Simulation summary

[DFT-r2SCAN] Zr6Mn2FeRh3 (Cmmm): conventional cell volume = 402.1 Å³, number of formula units Z = 2
[WC] copper(I) oxide (Cu2O) (Fd-3m, #227): volume of the unit cell = 579.8 Å³, number of formula units Z = 8
[DFT-PBEsol] Zr6RuSe2 (P-62m, #189): volume of the conventional unit cell = 173.4 Å³, number of atoms in the cell = 9, volume per atom = 19.27 Å³
[DFT-r2SCAN] ZnGaAsS (R3m, #160): unit cell volume (hexagonal axes) = 255.4 Å³, number of formula units Z = 3
[DFT-PBE] LaNi8Zn3 (I41/amd, #141): conventional cell volume = 641.3 Å³, number of atoms in the cell = 48
[SG4] SrTlAlSe4 (P4/nbm, #125): unit cell volume = 397.7 Å³, number of atoms in the cell = 14
[DFT-r2SCAN] IrPtCu2Zn4 (P4/mmm): unit-cell volume = 105.9 Å³, number of formula units Z = 1, volume per atom = 13.24 Å³
[DFT-r2SCAN] SrNi2C2 (Cmmm, #65): cell volume V = 150.0 Å³, number of atoms in the cell = 10
[PET-MAD-S 1.6 (machine-learned potential)] Li2RaPbSe4 (I-42m): cell volume = 473.4 Å³, number of formula units Z = 2
[DFT-PBE] NaPb2LaTi4O12 (P-42m, #111): cell volume V (20 atoms) = 243.0 Å³, volume per atom = 12.15 Å³
[DFT-HSE06] Co2PdNi3As3 (Amm2): cell volume = 220.0 Å³, number of formula units Z = 2
[DFT-r2SCAN] Ti6NbIn (Pm-3, #200): unit cell volume (8 atoms) = 143.3 Å³
[DFT-r2SCAN] Ti3Pd2PtGe2Si (Amm2, #38): unit cell volume = 274.9 Å³, number of atoms in the cell = 18
[r2SCAN+rVV10] HgAu7TcSb7F48 (P1): volume of the unit cell (64 atoms) = 940.8 Å³
[r2SCAN+U] MnAl2AsO8 (Cmmm, #65): cell volume = 217.4 Å³, number of formula units Z = 2
[DFT-HSE06] InGeSb (P213, #198): cell volume V (12 atoms) = 323.8 Å³
[DFT-PBEsol] PtSn2 (Pnnm, #58): volume of the unit cell (6 atoms) = 136.4 Å³, volume per atom = 22.73 Å³
[AM05] Sr2CaPBi (P4/mmm, #123): unit cell volume (Z = 1) = 175.9 Å³
[DFT-PBEsol] GeSi7C8 (P-4m2, #115): cell volume V = 168.4 Å³, number of formula units Z = 1
[DFT-r2SCAN] lithium nitride (Li3N) (P-3c1, #165): unit cell volume = 202.3 Å³, number of atoms in the cell = 24
[DFT-PBE] niobium phosphide (NbP) (I41md, #109): unit cell volume (8 atoms) = 127.8 Å³, volume per atom = 15.97 Å³
[DFT-r2SCAN] RbEr2Cu3S5 (Cmcm, #63): cell volume V = 886.2 Å³, number of atoms in the cell = 44
[r2SCAN+D3] RbCH4(HF2) (Imm2, #44): conventional cell volume = 205.4 Å³, number of atoms in the cell = 18
[PET-OMAD-S (machine-learned potential)] Ag5Cl3Br2 (Immm, #71): cell volume = 424.9 Å³, number of formula units Z = 2